At the HLE17 level, K2ScSbS4 in P2/m (remark: doubtful) shows a directional harmonic mean hole mass ⟨1/m_h*⟩⁻¹ of 0.782 mₑ. According to r²SCAN, InSb3N2As2 in P3m1 has a directional harmonic mean hole mass ⟨1/m_h*⟩⁻¹ of 0.214 mₑ. At the r2SCAN+D3(BJ) level, monoclinic C₁₆H₂₈N₂S₂Zn in C2 shows a directional harmonic mean hole mass ⟨1/m_h*⟩⁻¹ of 2.295 mₑ. According to vdW-DF-C09, monoclinic GaInS₂Se in Cm has a directional harmonic mean hole mass ⟨1/m_h*⟩⁻¹ of 0.906 mₑ. According to PBEsol, rock-salt NaCl in Fm-3m (+2.25% biaxial strain in the (110) plane) has a directional harmonic mean hole mass ⟨1/m_h*⟩⁻¹ of 1.319 mₑ, an energy relative to the unstrained structure of 3.277 meV/atom and an average in-plane normal stress (+ tensile, − compressive) of 1.031 GPa. According to PBEsol, orthorhombic Na₆Rb₃SbAs₂O₁₂ in I222 (remark: doubtful) has a directional harmonic mean hole mass ⟨1/m_h*⟩⁻¹ of 4.736 mₑ. According to r2SCAN+rVV10, trigonal BaB₂F₈ in P-3m1 (remark: doubtful) has a directional harmonic mean hole mass ⟨1/m_h*⟩⁻¹ of 6.266 mₑ. According to r²SCAN, Ga2Ti2O7 in P21/c has a directional harmonic mean hole mass ⟨1/m_h*⟩⁻¹ of 1.609 mₑ.